First-principles data

| formula | symmetry | method | result |
|---|---|---|---|
| hcp lead | #194 | LDA | cell volume 58.31 Å³; number of atoms in the cell 2 |
| HfNb2Mo3 | Amm2 | HSE06 | cell volume 204.8 Å³; number of formula units Z 2 |
| rhombohedral Rb2Pb(CO3)2 | #166 | r²SCAN | cell volume (hexagonal axes, 33 atoms) 532.0 Å³ |
| orthorhombic AgPS | #62 | r²SCAN | cell volume 249.6 Å³; number of atoms in the cell 12 |
| cubic Nb7Mo | #200 | PET-MAD-S 1.6 (machine-learned potential) | cell volume (8 atoms) 143.7 Å³; volume per atom 17.96 Å³ |
| ilmenite sodium bismuthate | - | r²SCAN | cell volume (hexagonal axes) 429.6 Å³; number of formula units Z 6 |
| rhombohedral ordered In0.6Al0.4P0.4As0.6 | #160 | PBEsol | cell volume (hexagonal axes) 745.4 Å³; number of atoms in the cell 30 |
| hexagonal TlPbGeO3F | #187 | PBEsol | cell volume (Z = 1) 136.1 Å³ |
| Ca2FeVO6 | P21/c | r²SCAN+U | cell volume 217.6 Å³; number of formula units Z 2 |
| chalcostibite copper antimony disulfide | - | r²SCAN+D4 | cell volume (Z = 4) 329.0 Å³ |
| K2Na2TlHg2VSe6S2 | P2 | r²SCAN+rVV10 | cell volume (Z = 1) 439.2 Å³ |
| orthorhombic Zr3TiIn2 | #65 | r²SCAN | cell volume 516.5 Å³; number of formula units Z 4 |
| AgCuHgGeTe4 | Ama2 | PBEsol | cell volume (Z = 4) 957.5 Å³ |
| rutile-type silica | - | HSE06 | cell volume (6 atoms) 46.50 Å³ |
| monoclinic As4Te4 | #14 | r²SCAN+rVV10 | cell volume (Z = 4) 1023 Å³ |
| orthorhombic lanthanum ferrite | - | vdW-DF2 | cell volume 262.6 Å³; number of formula units Z 4 |
| NaGeN | P63mc | PBE | cell volume (Z = 2) 87.72 Å³; volume per atom 14.62 Å³ |
| HfBe | Cmcm | r²SCAN | cell volume (8 atoms) 124.1 Å³ |
| rhombohedral Ag3VS3Se | #160 | LDA | cell volume (hexagonal axes, 24 atoms) 583.7 Å³; volume per atom 24.32 Å³ |
| tetragonal TiRh2Ni | #123 | r²SCAN+rVV10 | cell volume (Z = 1) 52.05 Å³ |
| LaHSe | P-6m2 | r²SCAN | cell volume 59.94 Å³; number of formula units Z 1 |
| monoclinic ordered Si0.5Ge0.5 | #6 | SevenNet-0 (machine-learned potential) | cell volume 176.3 Å³; number of atoms in the cell 8; volume per atom 22.04 Å³ |
| rock-salt indium antimonide | #225 | LDA | cell volume 216.0 Å³; number of atoms in the cell 8 |
| Cu3Al | P63/mmc | EAM (force field) | cell volume (8 atoms) 105.8 Å³ |